DFT results

Crystal  Symmetry  Case  experiment  Functional  Result
CdZn4S5  I-4  temperature: 300  -  HSE06  κ_ph at 300 K along the most thermally conductive direction, from the BTE at the HSE06 level 15.76 W/(m·K); direction-averaged LTC in the isotopically pure limit at 300 K (phonon BTE at the HSE06 level) 16.21 W/(m·K); four-phonon scattering fraction for heat-carrying phonons at 300 K (BTE, HSE06) 14.3 %; phonon mean-free-path at a normalised accumulated thermal conductivity of 0.5 at 300 K (Peierls–Boltzmann equation, HSE06) 300.9 nm; phonon thermal conductivity along a at 300 K from the BTE with HSE06 force constants 15.76 W/(m·K); lattice contribution to the thermal conductivity along b at 300 K (Boltzmann transport, HSE06 hybrid functional) 15.76 W/(m·K)
fluoborite (Mg3(BO3)F3)  -  -  -  HSE06  κ_ph at 300 K along the most thermally conductive direction, from the BTE at the HSE06 level 18.68 W/(m·K)
ordered Cd0.8Zn0.2S  R3m, #160  -  -  HSE06  κ_ph at 300 K along the most thermally conductive direction, from the BTE at the HSE06 level 9.95 W/(m·K)
As1 Li1 Sr1  Pnma, #62  -  -  HSE06  κ_ph at 300 K along the most thermally conductive direction, from the BTE at the HSE06 level 3.41 W/(m·K)
geikielite (MgTiO3)  R-3, #148  temperature: 300  thermal conductivity = 7.53 W/(m K) (commercial dielectric ceramic grade)  HSE06  κ_ph at 300 K along the most thermally conductive direction, from the BTE at the HSE06 level 11.46 W/(m·K); direction-averaged LTC in the isotopically pure limit at 300 K (phonon BTE at the HSE06 level) 11.26 W/(m·K); four-phonon scattering fraction for heat-carrying phonons at 300 K (BTE, HSE06) 4.5 %; phonon mean-free-path at a normalised accumulated thermal conductivity of 0.5 at 300 K (Peierls–Boltzmann equation, HSE06) 43.5 nm; phonon thermal conductivity along a at 300 K from the BTE with HSE06 force constants 11.46 W/(m·K); lattice contribution to the thermal conductivity along b at 300 K (Boltzmann transport, HSE06 hybrid functional) 11.46 W/(m·K)
kesterite Ag2ZnSnTe4  -  temperature: 300  -  HSE06  κ_ph at 300 K along the most thermally conductive direction, from the BTE at the HSE06 level 1.88 W/(m·K); direction-averaged LTC in the isotopically pure limit at 300 K (phonon BTE at the HSE06 level) 1.87 W/(m·K); four-phonon scattering fraction for heat-carrying phonons at 300 K (BTE, HSE06) 24.0 %; phonon mean-free-path at a normalised accumulated thermal conductivity of 0.5 at 300 K (Peierls–Boltzmann equation, HSE06) 114.9 nm; phonon thermal conductivity along a at 300 K from the BTE with HSE06 force constants 1.88 W/(m·K); lattice contribution to the thermal conductivity along b at 300 K (Boltzmann transport, HSE06 hybrid functional) 1.88 W/(m·K)
Mg1 O1  Fm-3m, #225  temperature: 300  thermal conductivity = 34.3 W/(m K) (298 K)  HSE06  κ_ph at 300 K along the most thermally conductive direction, from the BTE at the HSE06 level 54.28 W/(m·K); direction-averaged LTC in the isotopically pure limit at 300 K (phonon BTE at the HSE06 level) 60.99 W/(m·K); four-phonon scattering fraction for heat-carrying phonons at 300 K (BTE, HSE06) 10.5 %; phonon mean-free-path at a normalised accumulated thermal conductivity of 0.5 at 300 K (Peierls–Boltzmann equation, HSE06) 41.8 nm; phonon thermal conductivity along a at 300 K from the BTE with HSE06 force constants 54.28 W/(m·K); lattice contribution to the thermal conductivity along b at 300 K (Boltzmann transport, HSE06 hybrid functional) 54.28 W/(m·K)